First-principles data

At the r2SCAN+D3(BJ) level, GeS$_{4}$Si (P2$_{1}$) shows a hole mass (harmonic mean over directions) of 1.552 m_e, a highest zone-centre vibration of the computed cell of 573.3 cm⁻¹ and an energy of mixing from SiS2 and GeS2 in the P21/c structure of 0.472 meV/atom.
According to r2SCAN+D4, Cs$_{2}$Se$_{4}$U (I4/mmm) has a hole mass (harmonic mean over directions) of 0.665 m_e.
According to LDA, AlInO$_{6}$W (P$\bar{3}$1c) has a hole mass (harmonic mean over directions) of 1.733 m_e.
At the LDA level, C9H3Cl2NO2S (C2/c) (at 3 GPa) (remark: doubtful) shows a hole mass (harmonic mean over directions) of 4.888 m_e.
At the LDA level, Se$_{5}$Sn$_{4}$TeZn$_{2}$ (P3m1) (remark: doubtful) shows a hole mass (harmonic mean over directions) of 0.336 m_e.
At the AM05 level, BeSe$_{2}$Te$_{2}$Zn$_{3}$ (Pmm2) shows a hole mass (harmonic mean over directions) of 0.244 m_e and a median energy of the optical transitions of 4.916 eV.
According to revTPSS, ScAl4As5 (I-4) (remark: doubtful) has a hole mass (harmonic mean over directions) of 0.541 m_e.
At the PBEsol level, Cu2ZnSiS4 (Pc) (-1% uniaxial strain along [100]) shows a hole mass (harmonic mean over directions) of 0.672 m_e, an energy relative to the unstrained cell of 0.870 meV/atom and a uniaxial stress, positive in tension of -1.508 GPa.
At the HISS level, MgO$_{2}$S$_{2}$Zn$_{3}$ (Pmm2) shows a hole mass (harmonic mean over directions) of 0.577 m_e and a highest zone-centre vibration of the computed cell of 580.8 cm⁻¹.
According to LDA, Ca$_{2}$MoO$_{5}$ (C2) (remark: doubtful) has a hole mass (harmonic mean over directions) of 2.310 m_e.
At the SOGGA level, I$_{3}$KRbTl (C2/c) (remark: doubtful) shows a hole mass (harmonic mean over directions) of 0.853 m_e.
At the PBEsol level, InLaS$_{2}$ (R$\bar{3}$m) (P = 0.5 GPa) shows a hole mass (harmonic mean over directions) of 0.343 m_e.
According to r2SCAN, Ca$_{2}$Ge$_{2}$SeTe$_{3}$ (Pm) has a hole mass (harmonic mean over directions) of 0.672 m_e, a highest zone-centre vibration of the computed cell of 213.4 cm⁻¹ and an energy of mixing from CaGeTe2 and CaGeSe2 in the R-3m structure of 12.67 meV/atom.
At the TM level, Br$_{4}$HgTi$_{2}$ (C2/m) (remark: doubtful: the gap is so narrow that the bands may be inverted) shows a hole mass (harmonic mean over directions) of 1.239 m_e.
According to mBJ, monoclinic ZrO2 (P21/c) (+4.5% shear strain between [100] and [010]) (remark: doubtful) has a hole mass (harmonic mean over directions) of 2.721 m_e.
According to OFR2, Cd$_{3}$Se$_{2}$Te (P3m1) has a hole mass (harmonic mean over directions) of 0.178 m_e.
At the r2SCAN level, Al$_{2}$Cs$_{2}$SSe$_{3}$ (Pm) (remark: doubtful) shows a hole mass (harmonic mean over directions) of 3.031 m_e.
At the BEEF-vdW level, AlAsGaP (P3m1) ((0001)-plane biaxial strain: +1.5%) shows a hole mass (harmonic mean over directions) of 0.173 m_e, an energy relative to the unstrained cell of 4.997 meV/atom and a mean in-plane stress, positive in tension of 2.417 GPa.
According to r2SCAN, Mg$_{2}$O$_{4}$Ti (I$\bar{4}$2d) has a hole mass (harmonic mean over directions) of 2.466 m_e.
At the r2SCAN+SOC level, CuHgNaS$_{4}$Sn (I$\bar{4}$) shows a hole mass (harmonic mean over directions) of 0.479 m_e.
At the SCAN+rVV10 level, Br$_{3}$ClCsInRb$_{2}$ (Pm) (remark: doubtful) shows a hole mass (harmonic mean over directions) of 2.236 m_e.
According to AK13, AlInSeTe$_{3}$Zn (P1) (remark: doubtful) has a hole mass (harmonic mean over directions) of 0.379 m_e.
According to PBEsol, ClF$_{2}$K (R$\bar{3}$m) (remark: doubtful) has a hole mass (harmonic mean over directions) of 3.328 m_e.
At the PBEsol level, Ba$_{4}$GeO$_{12}$Sn$_{3}$ (P1) shows a hole mass (harmonic mean over directions) of 4.341 m_e.